Simulation summary

crystal	symmetry	functional	remark	result
Ta4Ti3	P6/mmm	SevenNet-l3i5 (machine-learned potential)	-	cell volume (Z = 1) 124.3 Å³
Ba2Ga3Al	Cm	PET-MAD-S 1.6 (machine-learned potential)	-	volume of the conventional unit cell (12 atoms) 327.4 Å³
Sr2RuSnO6	I4/m	MACE-MPA-0 (machine-learned potential)	not the ground state	volume of the unit cell 264.8 Å³; number of formula units Z 2; volume per atom 13.24 Å³
SnGeTi2O8	P3	rigid-ion Morse (force field)	-	conventional cell volume 281.0 Å³; number of formula units Z 1
Ho3Sc2Al4	P63/mcm	DFT (r2SCAN)	-	volume of the conventional unit cell (Z = 2) 410.0 Å³
MgHgAsO4	P-1	r²SCAN+rVV10	-	unit cell volume (14 atoms) 195.9 Å³; volume per atom 13.99 Å³
SnGeSi2O8	C2	DFT (r2SCAN)	-	cell volume 362.4 Å³; number of formula units Z 2
RbC3O3N7	Pca21	DFT (r2SCAN)	-	cell volume V 762.7 Å³; number of atoms in the cell 56
TaAlSeCl4	C2	r²SCAN+SOC	-	unit-cell volume (14 atoms) 420.1 Å³
K2PtS2	Cmc21	SevenNet-0 (machine-learned potential)	-	volume of the conventional unit cell 508.0 Å³; number of atoms in the cell 20
GdNbO4	I41/amd	DFT (r2SCAN)	-	volume of the unit cell 360.7 Å³; number of formula units Z 4
TeSe2	P-3m1	HSE06+D3(BJ)	-	volume of the unit cell 75.57 Å³; number of atoms in the cell 3
Ta10Te5Se13	Cm	r²SCAN+rVV10	-	volume of the conventional unit cell 1249 Å³; number of formula units Z 2
TiO2(B)	-	PET-OMAD-S (machine-learned potential)	-	volume of the conventional unit cell (24 atoms) 283.0 Å³
LaScSi2O7	C2	DFT (r2SCAN)	-	conventional cell volume 280.6 Å³; number of formula units Z 2
Zr3SeS2	R32	hybrid DFT (HSE06)	-	cell volume V (hexagonal axes) 329.4 Å³; number of formula units Z 3
TiWO5	Amm2	PET-OMat-S (machine-learned potential)	-	unit-cell volume (Z = 2) 188.2 Å³
Pb2ZnN2	I4/mmm	DFT (LDA)	-	cell volume 172.6 Å³; number of atoms in the cell 10; volume per atom 17.26 Å³
Mo3Re2C4	R3m	DFT (r2SCAN)	-	unit cell volume (hexagonal axes) 290.8 Å³; number of atoms in the cell 27; volume per atom 10.77 Å³
RhPd14Cu	Amm2	DFT (r2SCAN)	-	unit cell volume (32 atoms) 472.3 Å³
ZrAl2	P6222	rev-vdW-DF2	-	cell volume (9 atoms) 173.0 Å³
Ca4TiAs4	C2/c	DFT (r2SCAN)	-	unit cell volume (72 atoms) 1657 Å³; volume per atom 23.01 Å³
Na3AgBr3I	Pm-3m	SG4	-	cell volume V (Z = 1) 213.4 Å³
NaLaAl2Ge2	Pmm2	DFT-PBE	-	unit cell volume (Z = 1) 143.3 Å³; volume per atom 23.88 Å³